First-principles data

Q: What does r2SCAN give for Yb3TlN (Pm-3m)?
A: The volume of the conventional unit cell is 110.2 Å³ and the number of atoms in the cell is 5.

Task: estimate the r2SCAN result for NpFeSi (Pnma).
Answer: volume of the conventional unit cell 202.7 Å³ and number of atoms in the cell 12

Q: What does HISS give for Pt2Cu2Zn (R-3m)?
A: The volume of the conventional unit cell (hexagonal axes, Z = 3) is 205.3 Å³ and the volume per atom is 13.69 Å³.

Q: What does r2SCAN+rVV10 give for CaEu2WO6 (R-3)?
A: The volume of the conventional unit cell (hexagonal axes, 30 atoms) is 405.9 Å³ and the volume per atom is 13.53 Å³.

Task: estimate the PBEsol result for L21 TiFe2Sn.
Answer: volume of the conventional unit cell (Z = 4) 211.6 Å³

Q: What does r2SCAN+rVV10 give for ordered NbO2I0.5Br0.5 (Pm)?
A: The volume of the conventional unit cell (8 atoms) is 146.3 Å³.

Q: What does r2SCAN give for C15 YIr2?
A: The volume of the conventional unit cell (Z = 8) is 428.4 Å³ and the volume per atom is 17.85 Å³.

Q: What does r2SCAN+rVV10 give for Rb2Hg3Te4 (Pbcn)?
A: The volume of the conventional unit cell (36 atoms) is 1283 Å³.

Task: estimate the r2SCAN+rVV10 result for rubidium disulfide (Rb2S2) (Immm).
Answer: volume of the conventional unit cell 290.9 Å³ and number of formula units Z 2

Task: estimate the WC result for Ba3S2Se (P-3m1).
Answer: volume of the conventional unit cell 198.5 Å³, number of formula units Z 1 and volume per atom 33.09 Å³

Task: estimate the r2SCAN+rVV10 result for zinc indium sulfide (ZnIn2S4) (P4122).
Answer: volume of the conventional unit cell (28 atoms) 601.2 Å³

Q: What does r2SCAN give for OsO2 (P42/mnm)?
A: The volume of the conventional unit cell is 63.65 Å³ and the number of formula units Z is 2.

Task: estimate the r2SCAN result for TaRuPt4 (F-43m).
Answer: volume of the conventional unit cell (Z = 4) 387.2 Å³ and volume per atom 16.13 Å³

Q: What does HSE06 give for TiW5Si4 (P4/mmm)?
A: The volume of the conventional unit cell is 144.1 Å³ and the number of formula units Z is 1.

Q: What does r2SCAN give for LiSb3O8 (P21/c)?
A: The volume of the conventional unit cell is 271.7 Å³ and the number of formula units Z is 2.

Q: What does LDA give for ordered Si0.5Ge0.5O2 (P21)?
A: The volume of the conventional unit cell is 164.5 Å³ and the number of atoms in the cell is 12.